Computed values

PBEsol with the coupling to phonons run on LaZn2 [Imma] finished: γ = 11.22 mJ/(mol K²)
r²SCAN run on CaAl2GeO6 [R-3] finished: energy above the hull (EAH) = 75 meV/atom, cohesive energy per atom = 5.90 eV atom⁻¹, crystal density = 3.82 g cm⁻³